SrPd3O4 (No. 223) by DFT (PBE) -> cell volume 205.3 Å³, number of atoms in the cell 16
Ni3Al4 (No. 12) by DFT-LDA -> cell volume (14 atoms) 188.6 Å³
LaAg3Al (No. 8) by BEEF-vdW -> conventional cell volume 224.1 Å³, number of formula units Z 2, volume per atom 22.41 Å³
Li2MnN2 (No. 164) by PW91 -> volume of the unit cell (Z = 1) 43.35 Å³